Computed values

- Fm-3m NaI(110) on F-43m GaP(110): r2SCAN+rVV10 work of interfacial separation 0.25 J m⁻², shortest film–substrate distance 2.77 Å, dipole-induced potential shift at the interface -0.40 eV
- IrAg2O4 (C2/m): r²SCAN saturation magnetization 0.11 T, spin polarization at the Fermi level 57 %
- TaHf3C4 (R-3m): r²SCAN stiffness matrix element C11 548 GPa, stiffness matrix element C12 125 GPa, stiffness matrix element C13 134 GPa, stiffness matrix element C33 537 GPa, stiffness matrix element C44 219 GPa, stiffness matrix element C14 -13.8 GPa
- amorphous Ta0.8Ti0.2O2.06N0.23 on 4H-SiC: r2SCAN with hybrid band edges (remark: a learned potential made the glass) valence-band offset ΔE_v (barrier for holes) 1.603 eV
- Si2CN4(100)/InSb(100) interface: r2SCAN+rVV10 with HSE06 band edges valence band lineup (Si2CN4 measured from InSb) -1.97 eV, conduction band lineup (Si2CN4 measured from InSb) 3.71 eV
- Cu2CsF7 (C2/c): r²SCAN hole eff. mass (b direction) 7.3 m₀, hole eff. mass (2° from c) 8.6 m₀, valence-band hole effective mass at an angle of 2° to the reciprocal axis a* 14 m₀
- Ga8BiAs7 (F-43m): r²SCAN net magnetic moment μ 0.00 μB/atom
- RbTbSnBr6 (P312): r2SCAN+rVV10 (remark: 4f levels left out) formation energy relative to the convex hull 39 meV atom⁻¹, D_calc 4.07 g/cm3, formation energy with SOC -1.656 eV atom⁻¹
- InBa3S4Cl (I4/mcm), structure from r2SCAN with the rVV10 vdW correction: HISS calculated band gap 4.31 eV
- Nb3FeSe10 (Pm): r2SCAN+rVV10 mean net atomic charge of Fe from Bader analysis 0.78 e, mean net atomic charge of Nb from Bader analysis 1.63 e, mean net atomic charge of Se from Bader analysis -0.57 e
- Nb2MoRh (P4/mmm): r²SCAN atomic volume 16.3 Å³/atom
- BaB4Se7 (Pmn21): r²SCAN calculated volume deformation potential of the minimum direct band gap 2.79 eV, hydrostatic bulk modulus 55.8 GPa
- VCrGaO6 (P4_2nm): r2SCAN+U saturation magnetization 0.27 T
- Sn3Se4 (R-3m): r2SCAN+rVV10 (remark: metallic, and in good metals electrons carry most of the heat) B/G 2.73, longitudinal acoustic velocity 3.09 km/s, v_t 1.53 km/s, mean acoustic wave velocity 1.72 km/s, T_Debye 172 K, κ_L,min 0.39 W/m-K
- VMg2N3 (Cmc2_1), N self-interstitial (N_i): r2SCAN with HSE06 band edges no. of unpaired electrons for defect charge +1 0.00, no. of unpaired electrons for defect charge 0 1, no. of unpaired electrons for defect charge -1 0.00
- BiInSr2As (P2_1/m): r2SCAN+rVV10 Sr-4d N(E_F) per eV per Sr atom 0.11, In-5s N(E_F) per eV per In atom 0.075, In-5p N(E_F) per eV per In atom 0.20, Bi-6s N(E_F) per eV per Bi atom 0.027, Bi-6p N(E_F) per eV per Bi atom 0.33, As-4s N(E_F) per eV per As atom 0.004
- Ba2ZrS4(001)/Ba3SiO5(001) interface: r2SCAN+rVV10 with HSE06 band edges valence band lineup (Ba2ZrS4 measured from Ba3SiO5) -0.305 eV, conduction band lineup (Ba2ZrS4 measured from Ba3SiO5) -3.88 eV
- Cu2LaSb2O4S2 (I4/mmm): r2SCAN+rVV10 occupation n_5s per Sb atom 1.7, normalized first moment of the occupied Sb 5s projected density of states about E_F -7.64 eV, occupation n_5p per Sb atom 1.5, normalized first moment of the occupied Sb 5p projected density of states about E_F -5.08 eV, occupation n_2p per O atom 4.9, normalized first moment of the occupied O 2p projected density of states about E_F -4.30 eV
- CsScS2 (P63/mmc): HSE06 atomic volume 25.8 Å³/atom
- Ti4La2O11(001) (C2/c), terminated by 2 O, with LaTiO beneath: r²SCAN occupied surface-state energy relative to the VBM 0.23 eV, scalar surface stress ½ Tr f (positive if tensile) 2.2 N/m
- YPtCu4 (F-43m): r²SCAN real part of the dielectric constant at a wavelength of 633 nm -2.7, absorptive part ε_2 of the complex permittivity for 633 nm light 15
- ZnRh2LaSi(100) (P4/nmm), ZnRh2LaSi-terminated, with ZnRh2LaSi beneath: r²SCAN work function 3.73 eV
- Pd2GeSi (Pmc2_1): MACE-MPA-0 (machine-learned potential) frequency of the lowest Γ-point optical mode (negative values denote imaginary frequencies) 78.52 cm-1
- FeCaGe (P4/nmm): r²SCAN atomic volume 20.1 Å³/atom
- Ba3P2O8(0001) on BaSnO3(100): r2SCAN+rVV10 work of interfacial separation 0.734 J m⁻², shortest film–substrate distance 2.15 Å, dipole-induced potential shift at the interface -1.72 eV
- AlNi6Co (P4/mmm): r²SCAN m(Co) 2.10 Bohr magnetons, m(Al) -0.04 Bohr magnetons
- GaV4C3 (P6_3/mmc): r²SCAN atomic volume 10.3 Å³/atom
- 1L-antimonene/TiN(100): r2SCAN+rVV10 unrelaxed separation energy per unit area 0.609 J m⁻², equilibrium interlayer distance d_eq 3.09 Å, work function Φ of the contact 2.82 eV, ΔE_vac on adding the sheet 0.920 eV
- Au2Ag3La3 (P-62m): r²SCAN real part of the dielectric constant at a wavelength of 633 nm -5.6, absorptive part ε_2 of the complex permittivity for 633 nm light 14
- La3Pt3Zn (Cmcm): r²SCAN wavelength of the reflectance dip 410 nm, dip reflectance 36 %
- SrCl2(110) on Sc2Se3(001): r2SCAN+rVV10 work of interfacial separation 0.529 J m⁻², shortest film–substrate distance 2.50 Å, dipole-induced potential shift at the interface -0.742 eV
- Sc2CsS3 (P-3m1): PBEsol modulus of rigidity 41 GPa, Young's modulus 101 GPa